Calculated properties

At the HSE06 hybrid DFT level, jeppeite (K$_{2}$Ti$_{6}$O$_{13}$) shows a total spin moment of 0.00 μB/formula unit.
According to vdW-DF-C09, MoWOF$_{8}$ (#8) (remark: another spin order may be lower) has a total spin moment of 1.97 μB/formula unit.
At the r²SCAN+rVV10 level, IrVO4 (Cc) shows a total spin moment of 0.00 μB/formula unit.
At the DFT (PBEsol) level, TlMnSbI$_{6}$ (#149) (remark: other calculations of this phase find no net moment) shows a total spin moment of 5.00 μB/formula unit.
At the DFT (PBEsol) level, barium iron molybdate (#139) (remark: other calculations of this phase find no net moment) shows a total spin moment of 4.00 μB/formula unit.
According to rev-vdW-DF2, Bi2CoAlO6 (Pmm2) (remark: not the ground state) has a total spin moment of 4.0 μB/formula unit.
According to r²SCAN+rVV10, Mg6AgIn3 (P21/m) has a total spin moment of 0.00 μB/formula unit.
At the HSE06+D3 level, SrMgZnBi$_{2}$ (#156) shows a total spin moment of 0.00 μB/formula unit.
At the r2SCAN meta-GGA level, CaAg$_{4}$Al (#65) shows a total spin moment of 0.00 μB/formula unit.
According to r²SCAN+U, MnGe(BO3)2 (R-3) has a total spin moment of 0.00 μB/formula unit.
According to r²SCAN+rVV10, Bi$_{2}$AsS$_{2}$ (#12) has a total spin moment of 0.00 μB/formula unit.
According to r2SCAN meta-GGA, TlSbO$_{4}$ (#14) has a total spin moment of 0.00 μB/formula unit.